I vacancy in Tb7RhI12 (R-3) (site 18f at 0.02 0.59 0.16) was studied in HSE (remark: 4f levels left out), where its transition level above valence band (+1/0) equals 0.22 eV and its transition level below conduction band (+1/0) equals 0.23 eV.
SrLaC<sub>4</sub> (I4<sub>1</sub>/amd, no. 141) was studied in r²SCAN, where its least plasma energy over polarisations equals 2.95 eV, its ratio of the second-greatest to the greatest of the three principal plasma energies equals 1, its share of sunlight that a flat surface absorbs equals 49 %, its transmittance of daylight through a film 10 nm thick equals 94 %, its plasmonic quality −ε1/ε2 at 633 nm equals 1.12 and its reflectance at 633 nm equals 31 %.
I41/amd Sn(110) on Pm-3m PrHg(111), fit 3 was studied in r2SCAN+rVV10, where its work of separation equals 2.23 J/m², its shortest distance across equals 2.89 Å and its contact potential equals 1.86 eV.
A randomly substituted solid solution of Sr<sub>2</sub>V<sub>0.375</sub>Ti<sub>0.625</sub>O<sub>4</sub> (I4/mmm, no. 139) was studied in r2SCAN+U, where its mean sizes of spin moments in atomic spheres (V) equals 0.77 μB.
Within r²SCAN, Y2MgAl (Fm-3m) is found to have an elastic constant (C11) of 82.7 GPa, an elastic constant (C12) of 43.9 GPa and an elastic constant (C44) of 63.5 GPa.
Within r2SCAN+U, Eu (Cmme, no. 67) is found to have a mean spins with what they induce (Eu) of 7.78 μB.
Within PET-OMat-S (machine-learned potential), BeHgMnSe<sub>3</sub> (Imm2, no. 44) (remark: not the ground state) is found to have a lowest optical phonon at the zone centre (negative if imaginary) of 31.39 cm⁻¹.
Pt<sub>2</sub>ZnGa<sub>2</sub> (P-3m1, no. 164) was studied in r²SCAN, where its resistivity times mean free path, ρλ (along c) equals 14.48 10⁻¹⁶ Ω m².
Sc<sub>4</sub>Pd<sub>7</sub>Ga<sub>6</sub> (Im-3m, no. 229) was studied in r²SCAN, where its elastic constant (C11) equals 191 GPa, its elastic constant (C12) equals 96.8 GPa and its elastic constant (C44) equals 72.6 GPa.
Eu<sub>2</sub>FeH<sub>6</sub> (Fm-3m, no. 225) was studied in HSE, where its electronic permittivity equals 4.85, its refractive index equals 2.20, its birefringence equals 0.000, its reflectance below the gap equals 0.141 and its electronic polarisability equals 12.8 Å³ per formula unit.
Within r2SCAN+rVV10, I41/amd Sn(110) on C2/m Nb6C5(021) is found to have a work of separation of 2.04 J/m², a shortest distance across of 2.32 Å and a contact potential of 1.09 eV.
La<sub>2</sub>CuFeO<sub>6</sub> (R-3, no. 148) (at T = 300 K) was studied in r2SCAN+U, where its lattice thermal conductivity (a) equals 2.6 W/(m K), its lattice thermal conductivity (b) equals 2.6 W/(m K) and its lattice thermal conductivity (c) equals 3.0 W/(m K).
Within r2SCAN+rVV10, rhombohedral Ge<sub>4</sub>As<sub>2</sub>Te<sub>7</sub>(0001) covered by orthorhombic SiS<sub>2</sub>(100) is found to have a work of separation of 0.143 J/m², a shortest distance across of 3.73 Å and an interface dipole of -0.0800 eV.
Within r²SCAN, La<sub>8</sub>RuAg<sub>2</sub>N (P-1, no. 2) is found to have a formation energy of -0.4 eV/atom.
Within r2SCAN+rVV10, C14H12CoN4O5 (C2/m) is found to have a mean Bader charge (Co) of 1.44 e, a mean Bader charge (C) of 0.33 e, a mean Bader charge (O) of -1.26 e, a mean Bader charge (N) of -0.51 e and a mean Bader charge (H) of 0.19 e.
HfSeH<sub>2</sub> (Pmn2<sub>1</sub>, no. 31) (+1% axial strain in the [100] direction) was studied in GGA-PBEsol, where its density of states within about 0.2 eV of the Fermi level equals 0.009 states/eV per atom, its energy relative to the unstrained cell equals 0.779 meV/atom and its uniaxial stress, positive in tension equals 2.131 GPa.
Within r²SCAN, Hf<sub>4</sub>Ru<sub>5</sub>Ga (P4/mmm, no. 123) is found to have a wavelength (dip in reflectance) of 460 nm and a reflectance (dip in reflectance) of 47 %.
Within HSE, Na3Ce3GeS8 (R-3m) is found to have a sizes of the largest moments within atomic spheres (Ce) of 0.76 μB.
Within r2SCAN+rVV10, Rb<sub>3</sub>GaSe<sub>3</sub> (C2/m, no. 12) is found to have a computed least direct gap of 2.57 eV.
Within r²SCAN, Cu<sub>4</sub>FeSe<sub>4</sub> (I-42m, no. 121) is found to have a shear modulus of 26.4 GPa, a Young's modulus of 70.4 GPa, a Poisson ratio of 0.33, a density of 6.02 g/cm³, a hydrostatic bulk modulus of 70.4 GPa and a universal anisotropy index of 0.43.
Within r²SCAN, La<sub>2</sub>AuGe<sub>2</sub> (C2/m, no. 12) is found to have a volume of 25 Å³/atom.
Substitutional sodium on the copper site in LaCuO<sub>3</sub> (R-3c, no. 167) (1 of 8 replaced) was studied in GGA-PBEsol, where its substitution energy equals 0.1 eV.
Within r²SCAN, CuAu<sub>2</sub> (I4/mmm, no. 139) is found to have a colour CIELAB (L*) of 82, a colour CIELAB (a*) of 3, a colour CIELAB (b*) of 11 and a colour CIELAB (C*) of 11.
The (010) surface of MgHg2Te3 (Cc) (ending in Hg2Te2 over MgHgTe2, from the bulk band edges) was studied in r2SCAN+rVV10, where its surface electron affinity equals 4.8 eV.
Within r2SCAN shifted to the HSE06 gap, ZnGeO<sub>3</sub> (Amm2, no. 38) is found to have an onset of direct absorption at 1 per μm of 4.36 eV, a computed onset above band gap of 1.01 eV, an onset of direct absorption at 10 per μm of 5.36 eV, a direct absorption at 589 nm of 0.00 per μm and an efficiency of an ideal solar cell 0.5 μm thick by direct absorption of 0.2 %.
Within r2SCAN+rVV10, BiO(NO<sub>3</sub>) (Pcca, no. 54) is found to have a layer electron affinity of 5.48 eV, a layer thickness between outermost nuclei of 9.21 Å, a layer strain when freed of -1.0 %, a layer spacing in the crystal of 9.22 Å and a shortest contact between layers of 2.82 Å.
ZrInAl<sub>2</sub> (P4/mmm, no. 123) was studied in r²SCAN, where its interband ε2 (3 eV) equals 18 and its interband ε2 (5 eV) equals 14.
Se vacancy in SiSe2 (I4/mcm) was studied in r2SCAN+rVV10 with HSE06 band edges, where its transition level above valence band (0/-1) equals 2.33 eV and its transition level below conduction band (0/-1) equals 0.17 eV.
Within HSE, hydrogen at an interstitial site in RhTe<sub>6</sub>I<sub>3</sub> (R-3c, no. 167) (remark: further charges may be stable) is found to have a transition level above valence band (+1/-1) of 1.07 eV and a transition level below conduction band (+1/-1) of 0.36 eV.
Li<sub>2</sub>PbGeCl<sub>6</sub> (R3, no. 146) was studied in r2SCAN+rVV10, where its mean electron effective mass equals 1.40 m_e.
Within r²SCAN, Sr<sub>2</sub>Pd<sub>6</sub>As<sub>5</sub> (I4/mmm, no. 139) is found to have a permittivity at 633 nm (ε1) of -3.0 and a permittivity at 633 nm (ε2) of 15.
hexagonal BN(0001) covered by cubic Hg<sub>3</sub>S<sub>2</sub>Cl<sub>2</sub>(100) was studied in r2SCAN+rVV10, where its work of separation equals 0.30 J/m², its shortest distance across equals 3.29 Å and its interface dipole equals 0.42 eV.